Formula, Space group, Method, Result
Sr2GaSn, Amm2, r²SCAN, "resistivity × MFP, worst axis 219 ×10⁻¹⁶ Ω m²"
TlEu2Se3, Immm, HSE06, theoretical Eg 0.00 eV
Mo2Sb2O11, R-3m, r²SCAN+rVV10, E_hull 69 meV/atom; E_coh 5.01 eV atom⁻¹; mass density 4.52 g cm⁻³; formation energy with SOC -1.738 eV atom⁻¹
CdMnInBr5, C2/c, r²SCAN+U+rVV10, average QTAIM charge of Cd 1.10 e; average QTAIM charge of Mn 1.31 e; average QTAIM charge of In 0.77 e; average QTAIM charge of Br -0.64 e